VF2 (Pbcn) / r2SCAN+U / unit-cell volume (24 atoms): 296.4 Å³
BaPb2BrF5 (P4/nmm) / r2SCAN / unit-cell volume (18 atoms): 345.1 Å³
Zn6SSe2Te3 (Amm2) / PBEsol / unit-cell volume (48 atoms): 1175 Å³
Tl2ZrSi3O9 (P63/m) / r2SCAN / unit-cell volume: 437.4 Å³ / number of formula units Z: 2
Au3VS3Se (R3m) / r2SCAN+SOC / unit-cell volume (hexagonal axes, 24 atoms): 601.6 Å³
LiAgSO4 (I-4) / r2SCAN / unit-cell volume (14 atoms): 193.4 Å³
In3Al2GaSb6 (C2) / PBEsol / unit-cell volume: 761.4 Å³ / number of formula units Z: 2
TbRuGe (Pnma) / r2SCAN / unit-cell volume: 224.0 Å³ / number of atoms in the cell: 12
InGaAs2 (Cm) / PET-MAD-S 1.6 (machine-learned potential) / unit-cell volume: 612.8 Å³ / number of formula units Z: 6
ZnGa2GeN4 (Pmn21) / HSE06+D3 / unit-cell volume: 177.8 Å³ / number of atoms in the cell: 16
GeSiO4 (Pmn21) / SevenNet-l3i5+D3(BJ) (machine-learned potential) / unit-cell volume: 104.3 Å³ / number of formula units Z: 2
BaSr3Sb2O (I4mm) / r2SCAN / unit-cell volume (Z = 2): 449.5 Å³
Al2Cu (Pmmm) / HSE12s (remark: doubtful: it relaxed to a cell whose proportions differ from the given one's by over 8%) / unit-cell volume (Z = 2): 88.04 Å³ / volume per atom: 14.67 Å³
FeMoO4 (F-43m) / PBE / unit-cell volume (Z = 4): 619.2 Å³
Si7C (P-43m) / GFN1-xTB (tight binding) / unit-cell volume (Z = 1): 151.1 Å³
ZrSnS3 (Pnma) / vdW-DF-cx / unit-cell volume (20 atoms): 463.0 Å³